First-principles data

Within r2SCAN+rVV10, K₂Np₂VS₆ (#12) is found to have a formation energy of -1.70 eV/atom.
NaMgLa₂ (#25) was studied in PET-OMat-S (machine-learned potential), where its formation energy equals 0.10 eV/atom.
Sr2MgAu4Ga3 (P-4m2) was studied in DFT (r2SCAN), where its formation energy equals -0.65 eV/atom.
Within DFT (r2SCAN), Fe₇Co₄Ga (#2) is found to have a formation energy of -0.14 eV/atom.
La₂PdZn₄Al₃ (#115) was studied in DFT (r2SCAN), where its formation energy equals -0.50 eV/atom.
Within BEEF-vdW, ZnAgIn₂Al₆ (#38) is found to have a formation energy of 0.10 eV/atom.
Within DFT (r2SCAN), Ca₃PdPt₆B₂ (#166) is found to have a formation energy of -0.89 eV/atom.
Within r2SCAN0, Sr₇CaSn₈F₄₈ (#225) is found to have a formation energy of -3.40 eV/atom.
Within r2SCAN+rVV10, corrected for spin-orbit coupling, rock-salt ytterbium monosulfide (#225) is found to have a formation energy of -2.50 eV/atom. In the lab, YbS (Fm-3m) shows a formation enthalpy of -97.9 kcal/mol (298 K).
Ti₃V (#63) was studied in SCAN+rVV10 (remark: doubtful: it includes the strain energy of another functional's geometry), where its formation energy equals 0.06 eV/atom.
MgV6Ge6 (P6/mmm) was studied in DFT (r2SCAN), where its formation energy equals -0.28 eV/atom.
Within DFT (r2SCAN), Y2Pt3Cu (P63/mmc) is found to have a formation energy of -1.04 eV/atom.
Y₃N₂ (#166) was studied in DFT (PBEsol), where its formation energy equals -1.46 eV/atom.
potassium hexafluoroosmate(V) (#148) was studied in DFT (PBEsol), where its formation energy equals -2.16 eV/atom.
Within hybrid DFT (HSE06), MgCd₃Zn₆S₁₀ (#6) is found to have a formation energy of -0.92 eV/atom.
Within DFT (r2SCAN), SmPd3Te4 (Pm-3n) is found to have a formation energy of -0.68 eV/atom.
Within SCAN+rVV10, Ag₅Sn₄ (#139) (remark: doubtful: it includes the strain energy of another functional's geometry) is found to have a formation energy of 0.13 eV/atom.
Mn₃Co₄Si (#139) was studied in hybrid DFT (HSE06) (remark: doubtful), where its formation energy equals -0.19 eV/atom.
Within r2SCAN+U, Sr₂FeSbO₆ (#87) is found to have a formation energy of -2.46 eV/atom.
Within BEEF-vdW, ErScNi (#62) is found to have a formation energy of -0.37 eV/atom.
SrMnHgGa₂ (#123) was studied in SevenNet-0 (machine-learned potential), where its formation energy equals -0.21 eV/atom.
Within DFT (r2SCAN), ZrCoRhAl (#216) is found to have a formation energy of -0.78 eV/atom.
Within DFT (r2SCAN), aluminum sulfide (#9) is found to have a formation energy of -1.24 eV/atom. In the lab, Al2S3 (P61) shows a formation enthalpy of -724 kJ/mol (single crystal, 298 K).
Ti₄Ir₇Si₆ (#229) was studied in DFT (r2SCAN), where its formation energy equals -0.92 eV/atom.
Within DFT (r2SCAN), W₂Cr₃Si (#166) is found to have a formation energy of -0.03 eV/atom.
Within BEEF-vdW, MgLuNO (Pmma) is found to have a formation energy of -2.13 eV/atom.
Ti₅Co₂ (#15) was studied in DFT (r2SCAN), where its formation energy equals -0.12 eV/atom.
K₂CeNpN₄ (#10) was studied in DFT (r2SCAN), where its formation energy equals -1.08 eV/atom.
La₂CeAlBr₃ (#123) was studied in r2SCAN+rVV10, where its formation energy equals -1.46 eV/atom.
Within DFT (r2SCAN), NiRh₈ (#139) is found to have a formation energy of 0.03 eV/atom.
Within revPBE+D3, Heusler-type trimanganese silicide is found to have a formation energy of -0.46 eV/atom. Experimentally, it has a formation enthalpy of -110.5 kJ/mol (cubic, 298 K).
SnGeSe₄ (#82) (m/n superlattice, m = 1, n = 1) was studied in MACE-MPA-0+D3(BJ) (machine-learned potential), where its formation energy equals -0.30 eV/atom.